Computed values

At the r²SCAN level, ZrSnGeSiO8 [Pm] shows a cell volume of 125.8 Å³ and a number of atoms in the cell of 12.
At the rigid-ion Morse (force field) level, clinopyroxene CaZnGe2O6 [C2/c] shows a cell volume of 497.6 Å³ and a number of formula units Z of 4.
According to HSE, Ca2La4Sn2ON [I4/mmm] has a cell volume of 503.9 Å³ and a number of atoms in the cell of 20.
According to CAM-B3LYP, AcAgOTe [P4/nmm] has a cell volume of 195.5 Å³, a number of atoms in the cell of 8 and a volume per atom of 24.44 Å³.